First-principles data

Crystal & Symmetry & Method & Remark & Formation enthalpy [eV atom⁻¹] \\
\hline
MgSiTe3 & C2/m & r2SCAN+rVV10 & - & -0.40 \\
rhombohedral WMoC & R3m, no. 160 & r2SCAN & doubtful: it includes the strain energy of another functional's geometry & -0.06 \\
Th3Ga & Cmcm & PBE & - & -0.18 \\
tetragonal YAsTe & I4/mmm, no. 139 & r2SCAN+rVV10 & - & -1.32 \\